Calculated properties

Crystal; Space group; Case; Method; Remark; Result; experimental value
AlAgSTe; I2₁2₁2₁; -; PET-OMat-S (machine-learned potential); -; "isotropic shear modulus μ (Hill approximation) 15.59 GPa; modulus of elasticity (Hill average) 41.81 GPa; νH 0.341; aggregate compressional wave velocity VP 3.723 km/s; speed of sound (shear waves, polycrystal) 1.830 km/s; elastic Debye temperature θD 205.8 K"; -
ZrMoNi2Ge4; P4mm; -; MACE-MPA-0 (machine-learned potential); -; "isotropic shear modulus μ (Hill approximation) 66.23 GPa; modulus of elasticity (Hill average) 170.0 GPa; C11 212.3 GPa; C12 123.3 GPa; C13 103.8 GPa; C33 137.9 GPa"; -
Co₉MoTa₂; P3̄m1; -; EAM (force field); -; "isotropic shear modulus μ (Hill approximation) 62.99 GPa; modulus of elasticity (Hill average) 170.7 GPa; C11 318.8 GPa; C12 150.1 GPa; C13 120.3 GPa; C33 342.0 GPa"; -
YScAlN3; P3m1; -; DFT (PBEsol); -; "isotropic shear modulus μ (Hill approximation) 122.8 GPa; modulus of elasticity (Hill average) 306.5 GPa; C11 372.0 GPa; C12 131.2 GPa; C13 97.93 GPa"; -
PtCoSi2; P21; -; MACE-MPA-0 (machine-learned potential); -; "isotropic shear modulus μ (Hill approximation) 43.71 GPa; modulus of elasticity (Hill average) 122.5 GPa; νH 0.401; aggregate compressional wave velocity VP 5.101 km/s; speed of sound (shear waves, polycrystal) 2.072 km/s; elastic Debye temperature θD 299.8 K"; -
Mo2Co; I4/mcm; -; PET-OMat-S (machine-learned potential); -; "isotropic shear modulus μ (Hill approximation) 92.59 GPa; modulus of elasticity (Hill average) 246.5 GPa; C11 351.6 GPa; C12 201.3 GPa; C13 177.6 GPa; C33 369.6 GPa"; -
CsCl-type H₄NCl; P4̄3m; -; DFT (PBEsol); -; "isotropic shear modulus μ (Hill approximation) 15.20 GPa; modulus of elasticity (Hill average) 38.72 GPa; C11 49.11 GPa; C12 18.20 GPa; C44 15.03 GPa; νH 0.274"; -
ordered Mg₀.₂₅Hg₀.₇₅Se₀.₂₅Te₀.₇₅; R3m; -; SOGGA; -; "isotropic shear modulus μ (Hill approximation) 12.51 GPa; modulus of elasticity (Hill average) 34.23 GPa; C11 64.98 GPa; C12 35.64 GPa; C13 30.03 GPa; C33 66.87 GPa"; -
V5Ir; Cmmm; -; PET-MAD-S 1.6 (machine-learned potential); -; "isotropic shear modulus μ (Hill approximation) 62.92 GPa; modulus of elasticity (Hill average) 169.5 GPa; νH 0.347; aggregate compressional wave velocity VP 5.371 km/s; speed of sound (shear waves, polycrystal) 2.600 km/s; elastic Debye temperature θD 367.3 K"; -
gallium nitride; P6₃/mmc; -; DFT (PBEsol); -; "isotropic shear modulus μ (Hill approximation) 53.20 GPa; modulus of elasticity (Hill average) 147.7 GPa; ΔE relative to the WZ phase 574.2 meV per atom; νH 0.388"; GaN (P63mc): shear modulus = 118 GPa, Young's modulus = 323 GPa (single crystal, 298 K), Poisson's ratio = 0.183 (298 K)
ordered GaP₀.₂₅As₀.₅Sb₀.₂₅; Pmm2; -; DFT (r2SCAN); -; "isotropic shear modulus μ (Hill approximation) 45.22 GPa; modulus of elasticity (Hill average) 111.3 GPa; νH 0.231; Vickers hardness (empirical model) 6.829 GPa; aggregate compressional wave velocity VP 5.016 km/s"; -
TaWRu4Rh2; C2/m; -; PET-MAD-S 1.6 (machine-learned potential); -; "isotropic shear modulus μ (Hill approximation) 126.8 GPa; modulus of elasticity (Hill average) 326.9 GPa; νH 0.289; aggregate compressional wave velocity VP 5.493 km/s; speed of sound (shear waves, polycrystal) 2.991 km/s; elastic Debye temperature θD 409.4 K"; -
BiCa₂K₂As; P4mm; -; DFT (LDA); -; "isotropic shear modulus μ (Hill approximation) 10.64 GPa; modulus of elasticity (Hill average) 27.49 GPa; C11 44.28 GPa; C12 3.96 GPa; C13 16.03 GPa"; -
Cu2SiSe3; Imm2; -; PET-OMAD-S (machine-learned potential); -; "isotropic shear modulus μ (Hill approximation) 27.51 GPa; modulus of elasticity (Hill average) 73.34 GPa; νH 0.333; aggregate compressional wave velocity VP 4.532 km/s; speed of sound (shear waves, polycrystal) 2.269 km/s; elastic Debye temperature θD 277.7 K"; -
MnRh₃As₄; Pm; -; MACE-MPA-0 (machine-learned potential); -; "isotropic shear modulus μ (Hill approximation) 62.35 GPa; modulus of elasticity (Hill average) 159.1 GPa; νH 0.276; aggregate compressional wave velocity VP 4.812 km/s; speed of sound (shear waves, polycrystal) 2.676 km/s; elastic Debye temperature θD 353.5 K"; -
Pd₂ZrSb; P6₃/mmc; -; PET-OMat-S (machine-learned potential); -; "isotropic shear modulus μ (Hill approximation) 31.92 GPa; modulus of elasticity (Hill average) 88.82 GPa; C11 181.9 GPa; C12 145.8 GPa; C13 97.02 GPa; C33 186.2 GPa"; -
PtCo₃N; P4̄m2; -; MACE-MPA-0 (machine-learned potential); not the ground state; "isotropic shear modulus μ (Hill approximation) 106.6 GPa; modulus of elasticity (Hill average) 278.9 GPa; largest normal-mode wavenumber at the simulation cell's Brillouin-zone center 465.0 cm-1; νH 0.308; aggregate compressional wave velocity VP 5.652 km/s; speed of sound (shear waves, polycrystal) 2.975 km/s"; -
ordered Ba₀.₅Ca₀.₅As; P6̄m2; -; DFT (LDA); -; "isotropic shear modulus μ (Hill approximation) 25.96 GPa; modulus of elasticity (Hill average) 65.80 GPa; C11 79.03 GPa; C12 37.53 GPa; C13 27.81 GPa; C33 80.00 GPa"; -
Hf5RhIr4; P4/mmm; -; MACE-MPA-0 (machine-learned potential); -; "isotropic shear modulus μ (Hill approximation) 24.01 GPa; modulus of elasticity (Hill average) 68.67 GPa; C11 159.1 GPa; C12 155.3 GPa; C13 183.9 GPa; C33 272.7 GPa"; -
B2 ScRh; Pm-3m; -; PET-OMAD-S (machine-learned potential); -; "isotropic shear modulus μ (Hill approximation) 50.32 GPa; modulus of elasticity (Hill average) 134.8 GPa; C11 193.7 GPa; C12 112.1 GPa; C44 57.92 GPa; νH 0.339"; -
CoFe₃Sc₆Mg₂; I4mm; -; PET-OMat-S (machine-learned potential); -; "isotropic shear modulus μ (Hill approximation) 35.67 GPa; modulus of elasticity (Hill average) 91.09 GPa; largest normal-mode wavenumber at the simulation cell's Brillouin-zone center 298.3 cm-1; energy of mixing ΔE_mix (reference states: MgSc₃Co₂ and MgSc₃Fe₂, both in space group P4/mmm) -7.179 meV per atom; νH 0.277; aggregate compressional wave velocity VP 5.258 km/s"; -
Hg3STe2; P3m1; on the lattice of Cd3STe2; GAM; -; "isotropic shear modulus μ (Hill approximation) 9.84 GPa; modulus of elasticity (Hill average) 26.97 GPa; C11 46.87 GPa; C12 32.15 GPa; C13 23.20 GPa; C33 63.52 GPa"; -
In₂Rh₃Mg; P3̄m1; -; MACE-MPA-0 (machine-learned potential); -; "isotropic shear modulus μ (Hill approximation) 58.27 GPa; modulus of elasticity (Hill average) 152.5 GPa; C11 224.7 GPa; C12 93.46 GPa; C13 77.19 GPa; C33 250.4 GPa"; -
ordered Hg₀.₈Zn₀.₂Se₀.₈Te₀.₂; Imm2; -; MACE-MPA-0 (machine-learned potential); -; "isotropic shear modulus μ (Hill approximation) 14.32 GPa; modulus of elasticity (Hill average) 38.44 GPa; νH 0.342; aggregate compressional wave velocity VP 2.902 km/s; speed of sound (shear waves, polycrystal) 1.423 km/s; elastic Debye temperature θD 151.8 K"; -